DFT results

According to r2SCAN, the (411) surface of CuAu8 (I4/mmm) has an E_vac − E_F of 5.1 eV.
According to PBEsol, a (110)-oriented surface of LiPtAl2 (Fm-3m, no. 225) has an E_vac − E_F of 3.9 eV.
At the r²SCAN+rVV10 level, the (101) surface of Nb3B3C (Cmcm) shows an E_vac − E_F of 4.1 eV.
At the r2SCAN level, the (111) surface of UV2Al20 (Fd-3m) (ending in 3 Al over 3 Al and U) shows an E_vac − E_F of 4.2 eV.
At the BEEF-vdW level, a (101)-oriented surface of BaRh2Ge2 (I4/mmm, no. 139) (11.8-Å-thick slab) shows an E_vac − E_F of 4.2 eV.
According to r2SCAN, a (130)-oriented surface of Li4ZnGa2 (Cmcm, no. 63) has an E_vac − E_F of 2.9 eV.
According to r2SCAN, a (100)-oriented surface of Ba4Ag3Ga (Pmm2, no. 25) (terminated by Ba2Ag2 over Ba2AgGa) has an E_vac − E_F of 2.6 eV.
At the HSE06 level, the (100) surface of Ru3Co3Ni2Al4 (P2/m) (12.1 Å film) (remark: doubtful) shows an E_vac − E_F of 4.8 eV.
At the r2SCAN level, a (112)-oriented surface of Mo2B (I4/m, no. 87) shows an E_vac − E_F of 3.9 eV.
At the HSE06 level, a (11-20)-oriented surface of TiVC2 (P63/mmc, no. 194) (6.0-Å-thick slab) (remark: doubtful: the cells may be in different spin or electronic states, so their differences needn't come from the stated change) shows an E_vac − E_F of 3.7 eV.
At the r²SCAN+rVV10 level, a (101)-oriented surface of LaScSb (I4/mmm, no. 139) (terminated by half a layer of La over Sb) shows an E_vac − E_F of 3.2 eV.
According to r2SCAN, a (101)-oriented surface of LiGe (I41/a, no. 88) (terminated by Li over Li, Ge and Ge) has an E_vac − E_F of 3.6 eV.
According to r2SCAN, a (101)-oriented surface of YNiB4 (I4/mmm, no. 139) (terminated by NiB2 over Y) has an E_vac − E_F of 3.2 eV.
At the r²SCAN+rVV10 level, a (001)-oriented surface of Ca10Bi4O3 (I4/mmm, no. 139) (terminated by Ca2O over CaBi) shows an E_vac − E_F of 3.2 eV.
According to r2SCAN, a (100)-oriented surface of VWMo2 (Fm-3m, no. 225) (terminated by half a layer of Mo over VW) has an E_vac − E_F of 3.6 eV.
According to LDA, a (210)-oriented surface of NbPdSi (Pnma, no. 62) has an E_vac − E_F of 4.9 eV.
At the LDA level, a (111)-oriented surface of Ti6Al2C (Fm-3m, no. 225) (9.4-Å-thick slab) shows an E_vac − E_F of 4.4 eV.
According to r2SCAN, a (100)-oriented surface of Ho3Ag4Sn4 (Immm, no. 71) (terminated by Ho3Ag4Sn4 over Ho3Ag4Sn4) has an E_vac − E_F of 4.2 eV.
At the r2SCAN level, a (010)-oriented surface of YCo3P2 (Pmmn, no. 59) (terminated by YCo3P2 over Co) shows an E_vac − E_F of 4.1 eV.
According to PBEsol, a (100)-oriented surface of HfNi4Au (F-43m, no. 216) (treated as non-magnetic) has an E_vac − E_F of 5.0 eV.
At the r2SCAN level, the (21-30) surface of WOs3Ir3 (P63/m) shows an E_vac − E_F of 5.1 eV.
According to r²SCAN+rVV10, a (11-20)-oriented surface of V2NAs (P63/mmc, no. 194) (7.6-Å-thick slab) has an E_vac − E_F of 4.7 eV.
At the r2SCAN level, a (001)-oriented surface of Sc3As2 (Pnma, no. 62) (terminated by half a layer of As over Sc, Sc, As, Sc, Sc, As, Sc, Sc, 2 As, Sc and Sc) shows an E_vac − E_F of 3.7 eV.
According to r2SCAN, a (10-12)-oriented surface of SrAuAs (P63/mmc, no. 194) has an E_vac − E_F of 3.3 eV.
According to r2SCAN, a (100) thin film of Pt2AgZn2 (slab thickness of about 7 Å, indexed in the ordered cell, Pt atoms nearest the surface replaced with Ni) has an E_vac − E_F of 4.3 eV.
According to r2SCAN, a (112)-oriented surface of Nb3V5 (Cmmm, no. 65) has an E_vac − E_F of 4.2 eV.
According to PBEsol, a (10-10)-oriented surface of Nb2RhAl3 (P63/mmc, no. 194) (13.5-Å-thick slab) has an E_vac − E_F of 4.0 eV.
At the r2SCAN level, the (001) surface of Dy3Cu4Sn4 (Immm) (ending in DySn2 over Dy) shows an E_vac − E_F of 4.5 eV.
At the r2SCAN level, a (112)-oriented surface of ScZr2In (I4/mmm, no. 139) shows an E_vac − E_F of 4.0 eV.
At the r2SCAN level, the (100) surface of Mn2Co21B6 (Fm-3m) (ending in B over 4 Co) shows an E_vac − E_F of 4.6 eV.
At the PBEsol level, the (111) surface of Ti2WRe (Fm-3m) shows an E_vac − E_F of 4.1 eV.
According to r2SCAN, the (001) surface of Co3Ga2Al (P4/mmm) (ending in half a plane of Ga over Co and Al) has an E_vac − E_F of 4.5 eV.